Computed values

Calculations on alpha-AgAlO2 with PET-OMAD-S (machine-learned potential) yield a lowest optical-branch frequency at the BZ center (negative for an imaginary mode) of 97.25 cm-1, a mean linear thermal expansivity at 300 K of 7.589 ×10⁻⁶ K⁻¹, a linear thermal expansion coefficient perpendicular to the c axis at 300 K of 9.644 ×10⁻⁶ K⁻¹, a linear thermal expansion coefficient parallel to the c axis at 300 K of 3.480 ×10⁻⁶ K⁻¹, a Grüneisen constant γ at 300 K of 1.317 and a heat capacity at 300 K under constant pressure of 74.76 J/(mol K).

With DFT-r2SCAN, we obtain for LaCoNi2Ga4 (R-3m) a hull distance of 66 meV per atom, an E_coh per atom of 4.12 eV per atom, a density of states at the Fermi level of 0.48 per eV per atom, a Sommerfeld constant without mass enhancement of 8.96 mJ/(mol K²) and a crystal density of 7.69 g/cm3.

With PBEsol+DMFT, we obtain for CoNiTe4 (P2/m) an electronic specific heat coefficient Cel/T of 7.296 mJ/(mol K²).

Calculations on Nb4V2Si5 (Ibam) with a learned potential, harmonic, on a structure that the potential relaxed and DFT didn't yield an upper-to-lower edge frequency ratio of the lowest phonon band gap (machine-learning potential, 1 if no gap) of 1.02, a MLIP zero-point energy E_ZPE of 49.1 meV per atom and a S_vib (298 K, MLIP) of 251 J/(mol K).